hexagonal Fe$_6$YSi$_6$ (space group P6/mmm, no. 191)
functional: r2SCAN
Re ε$_r$ at 633 nm wavelength: 4.7
ε$_2$ at 633 nm: 21

monoclinic Co$_4$Hf$_5$ (space group C2/m, no. 12)
functional: r2SCAN
Re ε$_r$ at 633 nm wavelength: -0.10
ε$_2$ at 633 nm: 26

tetragonal AlGa$_2$Ni$_3$ (space group P4/mmm, no. 123)
functional: r2SCAN
Re ε$_r$ at 633 nm wavelength: 1.5
ε$_2$ at 633 nm: 7.9

orthorhombic Zn$_3$PdSr (space group Cmcm, no. 63)
functional: r2SCAN
Re ε$_r$ at 633 nm wavelength: -18
ε$_2$ at 633 nm: 15

orthorhombic NiSc$_3$C$_4$ (space group Immm, no. 71)
functional: r2SCAN
Re ε$_r$ at 633 nm wavelength: -1.9
ε$_2$ at 633 nm: 12

tetragonal W$_4$V$_5$Ta (space group P4/mmm, no. 123)
functional: r2SCAN
Re ε$_r$ at 633 nm wavelength: 2.1
ε$_2$ at 633 nm: 23

Ca6MgAg (space group I4/mmm)
functional: r2SCAN
Re ε$_r$ at 633 nm wavelength: -7.9
ε$_2$ at 633 nm: 3.8

LaPd4Bi (space group F-43m)
functional: r2SCAN
Re ε$_r$ at 633 nm wavelength: 3.2
ε$_2$ at 633 nm: 20

tetragonal In$_2$TiMg (space group P4/mmm, no. 123)
functional: r2SCAN
Re ε$_r$ at 633 nm wavelength: 8.3
ε$_2$ at 633 nm: 31

hexagonal Ag$_2$Th (space group P6/mmm, no. 191)
functional: r2SCAN
Re ε$_r$ at 633 nm wavelength: -13
ε$_2$ at 633 nm: 17

monoclinic NbZr$_3$Sc$_2$N$_6$ (space group C2/m, no. 12)
functional: r2SCAN
Re ε$_r$ at 633 nm wavelength: -12
ε$_2$ at 633 nm: 4.3

rhombohedral SnPd$_6$Ba$_2$P (space group R$\bar{3}$m, no. 166)
functional: r2SCAN
Re ε$_r$ at 633 nm wavelength: 1.4
ε$_2$ at 633 nm: 16

RhZn2 (space group Fddd)
functional: r2SCAN
Re ε$_r$ at 633 nm wavelength: 0.48
ε$_2$ at 633 nm: 22

hexagonal TiZr$_5$ (space group P$\bar{6}$2m, no. 189)
functional: r2SCAN
Re ε$_r$ at 633 nm wavelength: -2.0
ε$_2$ at 633 nm: 28

orthorhombic Zn$_2$Cu$_9$La$_3$ (space group Immm, no. 71)
functional: r2SCAN
Re ε$_r$ at 633 nm wavelength: -9.4
ε$_2$ at 633 nm: 17

hexagonal Zn$_3$Rh (space group P6$_3$/mmc, no. 194)
functional: r2SCAN
Re ε$_r$ at 633 nm wavelength: -5.3
ε$_2$ at 633 nm: 13

orthorhombic Ni$_3$Fe$_4$V (space group Immm, no. 71)
functional: r2SCAN
Re ε$_r$ at 633 nm wavelength: -4.9
ε$_2$ at 633 nm: 41

LaMnSi (space group P4/nmm)
functional: r2SCAN
Re ε$_r$ at 633 nm wavelength: 7.2
ε$_2$ at 633 nm: 19

tetragonal Ga$_2$MgLa$_3$ (space group P4/mmm, no. 123)
functional: r2SCAN
Re ε$_r$ at 633 nm wavelength: -4.0
ε$_2$ at 633 nm: 21

monoclinic Sc$_6$AsSe$_3$S$_2$ (space group C2/m, no. 12)
functional: r2SCAN
Re ε$_r$ at 633 nm wavelength: -2.5
ε$_2$ at 633 nm: 4.4

orthorhombic SnGa$_2$InBa (space group Imm2, no. 44)
functional: r2SCAN
Re ε$_r$ at 633 nm wavelength: 1.5
ε$_2$ at 633 nm: 28

BaRhSb2 (space group Cmcm)
functional: r2SCAN+rVV10
Re ε$_r$ at 633 nm wavelength: -0.11
ε$_2$ at 633 nm: 14

cubic PtRhFeMg (space group F$\bar{4}$3m, no. 216)
functional: r2SCAN
Re ε$_r$ at 633 nm wavelength: -0.08
ε$_2$ at 633 nm: 23

hexagonal Ga$_3$NiY$_3$Ge$_2$ (space group P$\bar{6}$2m, no. 189)
functional: r2SCAN
Re ε$_r$ at 633 nm wavelength: 7.4
ε$_2$ at 633 nm: 19

orthorhombic Ag$_2$BaAsTe$_4$ (space group I222, no. 23)
functional: r2SCAN+rVV10
Re ε$_r$ at 633 nm wavelength: 8.8
ε$_2$ at 633 nm: 11

HfAuZn2 (space group Cmcm)
functional: r2SCAN
Re ε$_r$ at 633 nm wavelength: -1.9
ε$_2$ at 633 nm: 17

orthorhombic ZnPtPdCa$_2$ (space group Imm2, no. 44)
functional: r2SCAN
Re ε$_r$ at 633 nm wavelength: -2.3
ε$_2$ at 633 nm: 9.8

Ca4Ag3Au2 (space group P-3m1)
functional: r2SCAN
Re ε$_r$ at 633 nm wavelength: -9.9
ε$_2$ at 633 nm: 9.7

Ba3BiSb2O9 (space group P-3m1)
functional: r2SCAN
Re ε$_r$ at 633 nm wavelength: 3.2
ε$_2$ at 633 nm: 1.7

tetragonal CuTiBaAs$_2$ (space group I$\bar{4}$m2, no. 119)
functional: r2SCAN
Re ε$_r$ at 633 nm wavelength: 10
ε$_2$ at 633 nm: 6.6

orthorhombic AuSr (space group Pnma, no. 62)
functional: r2SCAN
Re ε$_r$ at 633 nm wavelength: -7.0
ε$_2$ at 633 nm: 7.6

Na2YF6 (space group P-62m)
functional: r2SCAN
Re ε$_r$ at 633 nm wavelength: 0.97
ε$_2$ at 633 nm: 0.16